Compound; Symmetry; Method; V/N [Å³/atom]
YAl; Cmcm; r2SCAN; 24.8